Simulation summary

At the r2SCAN+rVV10 level, Tl3CeBi2Se6 (C2/m) shows a conduction-band density-of-states effective mass of 0.24 m₀, a CB effective density of states at 300 K of 2.9e+18 cm⁻³, an energy of the next same-spin conduction band above the lowest conduction band of 0.59 eV, a separation between Ec↑ and Ec↓ of 0.01 eV, a hole density-of-states effective mass of 21 m₀ and a Nv at 300 K of 2.3e+21 cm⁻³.

According to r2SCAN+U, Dy2V2O7 (Fd-3m) has a conduction-band density-of-states effective mass of 0.57 m₀, a CB effective density of states at 300 K of 1.1e+19 cm⁻³, an energy of the next same-spin conduction band above the lowest conduction band of 0.00 eV, a separation between Ec↑ and Ec↓ of 1.01 eV, a hole eff. mass of 8.3 m₀ and a hole density-of-states effective mass of 15 m₀.

According to r2SCAN+U, Mn2O(PO4) (Pnnm) has a conduction-band density-of-states effective mass of 4.2 m₀, a CB effective density of states at 300 K of 2.1e+20 cm⁻³, an energy of the next same-spin conduction band above the lowest conduction band of 0.07 eV, a hole eff. mass of 2.9 m₀, a hole density-of-states effective mass of 4.9 m₀ and a Nv at 300 K of 2.8e+20 cm⁻³.

According to r2SCAN, Be2 F8 Rb1 Y1 (C2/m, no. 12) has a conduction-band density-of-states effective mass of 0.70 m₀, a CB effective density of states at 300 K of 1.5e+19 cm⁻³, a CB1–CB2 separation of 0.58 eV, a hole eff. mass of 32 m₀, a hole density-of-states effective mass of 26 m₀ and a Nv at 300 K of 3.2e+21 cm⁻³.

According to r2SCAN+rVV10, Au2 Br1 I1 K4 (P2/m, no. 10) has a conduction-band density-of-states effective mass of 0.61 m₀, a CB effective density of states at 300 K of 1.2e+19 cm⁻³, a CB1–CB2 separation of 0.12 eV, a hole eff. mass of 3.5 m₀, a hole density-of-states effective mass of 4.1 m₀ and a Nv at 300 K of 2.1e+20 cm⁻³.

According to r2SCAN+rVV10, C4H4ClCuN2S (P-1, no. 2) has a conduction-band density-of-states effective mass of 7.8 m₀, a CB effective density of states at 300 K of 5.5e+20 cm⁻³, a CB1–CB2 separation of 0.21 eV, a hole eff. mass of 26 m₀, a hole density-of-states effective mass of 12 m₀ and a Nv at 300 K of 1e+21 cm⁻³.

According to r2SCAN, F2 Fr1 H1 O6 S2 (C2/c, no. 15) has a conduction-band density-of-states effective mass of 0.53 m₀, a CB effective density of states at 300 K of 9.6e+18 cm⁻³, a CB1–CB2 separation of 1.54 eV, a hole eff. mass of 13 m₀, a hole density-of-states effective mass of 14 m₀ and a Nv at 300 K of 1.3e+21 cm⁻³.

At the r2SCAN+rVV10 level, Pb1 Te2 (Pnnm, no. 58) shows a conduction-band density-of-states effective mass of 0.99 m₀, a CB effective density of states at 300 K of 2.5e+19 cm⁻³, a CB1–CB2 separation of 0.00 eV, a hole eff. mass of 0.47 m₀, a hole density-of-states effective mass of 1.3 m₀ and a Nv at 300 K of 3.7e+19 cm⁻³.

At the r2SCAN level, Hf1 N2 O1 Zr1 (I4mm, no. 107) shows a conduction-band density-of-states effective mass of 1.1 m₀, a CB effective density of states at 300 K of 3e+19 cm⁻³, a CB1–CB2 separation of 0.96 eV, a hole eff. mass of 0.68 m₀, a hole density-of-states effective mass of 5.4 m₀ and a Nv at 300 K of 3.2e+20 cm⁻³.

According to r2SCAN+rVV10, Au1 Cl2 Fr3 (Immm, no. 71) has a conduction-band density-of-states effective mass of 1.3 m₀, a CB effective density of states at 300 K of 3.9e+19 cm⁻³, a CB1–CB2 separation of 0.12 eV, a hole eff. mass of 1.0 m₀, a hole density-of-states effective mass of 3.0 m₀ and a Nv at 300 K of 1.3e+20 cm⁻³.

According to r2SCAN, defect stannite zinc gallium selenide has a conduction-band density-of-states effective mass of 0.16 m₀, a CB effective density of states at 300 K of 1.6e+18 cm⁻³, a CB1–CB2 separation of 1.25 eV, a hole eff. mass of 0.61 m₀, a hole density-of-states effective mass of 1.8 m₀ and a Nv at 300 K of 6.3e+19 cm⁻³.

According to r2SCAN+rVV10, C8H22I6N2 (P-1, no. 2) has a conduction-band density-of-states effective mass of 7.1 m₀, a CB effective density of states at 300 K of 4.8e+20 cm⁻³, a CB1–CB2 separation of 1.02 eV, a hole eff. mass of 3.3 m₀, a hole density-of-states effective mass of 6.0 m₀ and a Nv at 300 K of 3.7e+20 cm⁻³.

According to r2SCAN+rVV10, Be1 K2 Po2 (Ibam, no. 72) has a conduction-band density-of-states effective mass of 0.18 m₀, a CB effective density of states at 300 K of 1.9e+18 cm⁻³, a CB1–CB2 separation of 0.87 eV, a hole eff. mass of 2.1 m₀, a hole density-of-states effective mass of 4.9 m₀ and a Nv at 300 K of 2.8e+20 cm⁻³.

According to r2SCAN+rVV10, C12H7Br3O (P-1, no. 2) has a conduction-band density-of-states effective mass of 4.4 m₀, a CB effective density of states at 300 K of 2.3e+20 cm⁻³, a CB1–CB2 separation of 0.15 eV, a hole eff. mass of 10 m₀, a hole density-of-states effective mass of 8.4 m₀ and a Nv at 300 K of 6.1e+20 cm⁻³.

At the r2SCAN level, Ag2 Ba1 F8 Ti1 (P2/m, no. 10) shows a conduction-band density-of-states effective mass of 6.6 m₀, a CB effective density of states at 300 K of 4.3e+20 cm⁻³, a CB1–CB2 separation of 0.07 eV, a hole eff. mass of 8.8 m₀, a hole density-of-states effective mass of 15 m₀ and a Nv at 300 K of 1.4e+21 cm⁻³.

According to r2SCAN, B6 Ba7 O18 Pd1 (R-3, no. 148) has a conduction-band density-of-states effective mass of 30 m₀, a CB effective density of states at 300 K of 4.1e+21 cm⁻³, a CB1–CB2 separation of 0.00 eV, a hole eff. mass of 8.9 m₀, a hole density-of-states effective mass of 14 m₀ and a Nv at 300 K of 1.3e+21 cm⁻³.